{"compound": "FeGaRhZr", "space_group": "F-43m", "system": "at 12 GPa", "method": "LDA", "D(E) averaged from about 0.2 eV below to about 0.2 eV above E_F [states/eV per atom]": 0.150, "mean Fermi velocity ⟨v_F⟩ [10⁵ m/s]": 3.060}
{"compound": "tungsten digermanide", "space_group": "I4/mmm", "method": "r²SCAN+rVV10", "D(E) averaged from about 0.2 eV below to about 0.2 eV above E_F [states/eV per atom]": 0.195, "mean Fermi velocity ⟨v_F⟩ [10⁵ m/s]": 4.663}
{"compound": "RuZr3", "space_group": "Pm-3n", "method": "LDA", "D(E) averaged from about 0.2 eV below to about 0.2 eV above E_F [states/eV per atom]": 1.438}
{"compound": "Nb4Al3", "space_group": "I4/mmm", "system": "+1.5% biaxial strain in the (001) plane", "method": "PBEsol", "D(E) averaged from about 0.2 eV below to about 0.2 eV above E_F [states/eV per atom]": 0.960, "E_strained − E_unstrained [meV per atom]": 5.618, "mean biaxial stress (tension positive) [GPa]": 3.820}
{"compound": "IrTa9", "space_group": "C2/m", "system": "+2% uniaxial strain along [010]", "method": "r2SCAN", "D(E) averaged from about 0.2 eV below to about 0.2 eV above E_F [states/eV per atom]": 0.854, "E_strained − E_unstrained [meV per atom]": 4.142, "uniaxial stress σ (positive in tension) [GPa]": 3.761}
{"compound": "CuNiPt2Ti2Zn2", "space_group": "P-4m2", "method": "PBEsol", "D(E) averaged from about 0.2 eV below to about 0.2 eV above E_F [states/eV per atom]": 0.747, "G_H [GPa]": 30.97, "Young's modulus E in the Hill approximation [GPa]": 88.01, "elastic tensor component C11 [GPa]": 270.6, "elastic tensor component C12 [GPa]": 100.4, "elastic tensor component C13 [GPa]": 183.2}
{"compound": "MoTiCSi", "space_group": "R3m", "system": "at 6 GPa", "method": "BLYP", "D(E) averaged from about 0.2 eV below to about 0.2 eV above E_F [states/eV per atom]": 0.795, "mean Fermi velocity ⟨v_F⟩ [10⁵ m/s]": 3.345}
{"compound": "Pd3Te2", "space_group": "Cmcm", "system": "(100) surface, 5.8 Å film", "method": "BEEF-vdW", "D(E) averaged from about 0.2 eV below to about 0.2 eV above E_F [states/eV per atom]": 0.469}
{"compound": "Hf6Sb2V", "space_group": "P-62m", "system": "at 6 GPa", "method": "PBEsol", "D(E) averaged from about 0.2 eV below to about 0.2 eV above E_F [states/eV per atom]": 0.711}
{"compound": "BiInSn3", "space_group": "P21/m", "system": "(010) surface, 8.0 Å film", "method": "MS-PBEl", "remark": "doubtful: the cells may differ in a second way, such as a distortion that only some of them made, so their differences needn't come from the stated change", "D(E) averaged from about 0.2 eV below to about 0.2 eV above E_F [states/eV per atom]": 0.373}
{"compound": "Nb2Pt", "space_group": "I4/mcm", "system": "on the lattice of Nb2Co", "method": "HSE06", "D(E) averaged from about 0.2 eV below to about 0.2 eV above E_F [states/eV per atom]": 0.716}
{"compound": "Al4CuNi2", "space_group": "I4/mmm", "method": "LDA", "D(E) averaged from about 0.2 eV below to about 0.2 eV above E_F [states/eV per atom]": 0.324}
{"compound": "ZrMoSe3Te", "space_group": "P3m1", "method": "HSE06", "D(E) averaged from about 0.2 eV below to about 0.2 eV above E_F [states/eV per atom]": 0.172}
{"compound": "Ag2CoCuSn4", "space_group": "P3m1", "method": "AM05", "D(E) averaged from about 0.2 eV below to about 0.2 eV above E_F [states/eV per atom]": 0.432}
{"compound": "Al3AuIn2Sc3", "space_group": "P-62m", "method": "r2SCAN", "D(E) averaged from about 0.2 eV below to about 0.2 eV above E_F [states/eV per atom]": 0.410}
{"compound": "Al3V5", "space_group": "I-4m2", "system": "(100) surface, 5.5 Å film", "method": "PBEsol", "D(E) averaged from about 0.2 eV below to about 0.2 eV above E_F [states/eV per atom]": 1.138}
{"compound": "WVS4", "space_group": "Cm", "system": "on the lattice of WMoS4", "method": "vdW-DF-cx", "D(E) averaged from about 0.2 eV below to about 0.2 eV above E_F [states/eV per atom]": 0.518}
{"compound": "Au3W", "space_group": "P63/mmc", "method": "r²SCAN+rVV10", "D(E) averaged from about 0.2 eV below to about 0.2 eV above E_F [states/eV per atom]": 0.791}
{"compound": "CNNb2Ta2", "space_group": "P3m1", "system": "-1% biaxial strain in the (11-20) plane", "method": "r2SCAN", "D(E) averaged from about 0.2 eV below to about 0.2 eV above E_F [states/eV per atom]": 0.369, "E_strained − E_unstrained [meV per atom]": 4.333, "mean biaxial stress (tension positive) [GPa]": -5.284}
{"compound": "Al2Co3", "space_group": "P4/mmm", "method": "PBEsol", "D(E) averaged from about 0.2 eV below to about 0.2 eV above E_F [states/eV per atom]": 0.679, "spin polarisation in the vicinity of the Fermi level [%]": -28.64, "maximum local spin moment [Bohr magnetons]": 1.780}
{"compound": "Al2DySi2", "space_group": "P-3m1", "system": "(10-11) surface, 12.6 Å film", "method": "PBEsol", "remark": "not the ground state", "D(E) averaged from about 0.2 eV below to about 0.2 eV above E_F [states/eV per atom]": 1.534, "spin polarisation in the vicinity of the Fermi level [%]": -84.29, "maximum local spin moment [Bohr magnetons]": 4.623}
{"compound": "SnTe5", "system": "(100) film, about 11 Å thick", "method": "HSEsol+SOC", "remark": "doubtful", "D(E) averaged from about 0.2 eV below to about 0.2 eV above E_F [states/eV per atom]": 0.374}
{"compound": "γ-manganese sulfide", "system": "at 2 GPa", "experiment": "MnS (wurtzite, P63mc) at ambient pressure: ordered moment = 5 μB (for Mn)", "method": "PBEsol+SOC", "remark": "not the ground state", "D(E) averaged from about 0.2 eV below to about 0.2 eV above E_F [states/eV per atom]": 0.607, "maximum local spin moment [Bohr magnetons]": 4.188, "maximum on-site orbital magnetic moment (absolute value) [Bohr magnetons]": 0.006}
{"compound": "C4SiTa2W", "space_group": "P3m1", "method": "r2SCAN", "D(E) averaged from about 0.2 eV below to about 0.2 eV above E_F [states/eV per atom]": 0.458}
{"compound": "RuTa5", "space_group": "Cmmm", "system": "+3% shear strain between [010] and [100]", "method": "r2SCAN", "D(E) averaged from about 0.2 eV below to about 0.2 eV above E_F [states/eV per atom]": 0.726, "E_strained − E_unstrained [meV per atom]": 2.945, "shear component of the stress tensor [GPa]": 1.982}
{"compound": "FeMn", "space_group": "P4/nmm", "method": "BEEF-vdW", "D(E) averaged from about 0.2 eV below to about 0.2 eV above E_F [states/eV per atom]": 1.311, "mean Fermi velocity ⟨v_F⟩ [10⁵ m/s]": 1.914, "spin polarisation in the vicinity of the Fermi level [%]": 53.72, "maximum local spin moment [Bohr magnetons]": 2.308}
{"compound": "MgPdPtSn", "space_group": "Pmmm", "method": "SCAN", "D(E) averaged from about 0.2 eV below to about 0.2 eV above E_F [states/eV per atom]": 0.364, "mean Fermi velocity ⟨v_F⟩ [10⁵ m/s]": 8.384}
{"compound": "Al5Ru3Ti", "space_group": "Imm2", "method": "OFR2", "D(E) averaged from about 0.2 eV below to about 0.2 eV above E_F [states/eV per atom]": 0.429}
{"compound": "CdGeNSr2", "space_group": "P21/m", "method": "HSE06", "D(E) averaged from about 0.2 eV below to about 0.2 eV above E_F [states/eV per atom]": 0.359, "G_H [GPa]": 28.37, "Young's modulus E in the Hill approximation [GPa]": 70.77, "Poisson's ratio ν_H in the Hill approximation": 0.247, "polycrystalline longitudinal sound velocity [km s⁻¹]": 4.135, "polycrystalline shear wave velocity [km s⁻¹]": 2.396}
{"compound": "Ta5Mo2", "space_group": "I4/mmm", "system": "(100) surface, 8.1 Å film", "method": "PBEsol", "D(E) averaged from about 0.2 eV below to about 0.2 eV above E_F [states/eV per atom]": 0.997}
{"compound": "Ta2MoCrN4", "space_group": "P-6m2", "method": "AM05", "D(E) averaged from about 0.2 eV below to about 0.2 eV above E_F [states/eV per atom]": 0.439}
{"compound": "Hf2Mg3N6Ta", "space_group": "C2/m", "system": "(100) surface, 13.3 Å film", "method": "r2SCAN", "D(E) averaged from about 0.2 eV below to about 0.2 eV above E_F [states/eV per atom]": 0.137}